| Compound | Symmetry | Theory | Remark | Result |
|---|---|---|---|---|
| LiBiSn₂Te₄ | C2/m, no. 12 | r2SCAN+rVV10 | - | volume of the unit cell (Z = 2) 489.8 Å³ |
| VZn₃Ga₃ | R-3m, no. 166 | r2SCAN+SOC | - | unit cell volume (hexagonal axes) 326.3 Å³; number of formula units Z 3; volume per atom 15.54 Å³ |
| theta-CuAl2 | I4/mcm | r2SCAN+D4 | - | volume of the conventional unit cell (Z = 4) 170.6 Å³; volume per atom 14.22 Å³ |
| Ag₂PSe₃ | P312, no. 149 | r2SCAN+D4 | - | unit cell volume 281.4 Å³; number of formula units Z 2 |
| CoPd3Ni4 | P4/mmm | r²SCAN | - | volume of the unit cell (Z = 1) 98.73 Å³; volume per atom 12.34 Å³ |
| Ag₈Al | I4/mmm, no. 139 | PET-OMat-S (machine-learned potential) | - | volume of the conventional unit cell 314.9 Å³; number of formula units Z 2; volume per atom 17.49 Å³ |
| Ta₂VCo₂Ru | C2/m, no. 12 | PBEsol | - | unit cell volume (12 atoms) 161.7 Å³ |
| CrPt₄ | I4/m, no. 87 | PBEsol | not the ground state | unit cell volume (Z = 2) 143.6 Å³ |
| Co₂GeSi | P2₁, no. 4 | PBEsol | - | unit cell volume (8 atoms) 89.80 Å³; volume per atom 11.23 Å³ |
| SrLi₂SiTe₄ | I-42m, no. 121 | r²SCAN | - | cell volume V (16 atoms) 484.5 Å³ |
| La₄PdAg₃ | P4/mmm, no. 123 | r2SCAN+rVV10 | - | volume of the conventional unit cell 211.8 Å³; number of atoms in the cell 8 |
| RbSnI3 | Pm-3m | PBEsol | - | cell volume V (Z = 1) 232.2 Å³ |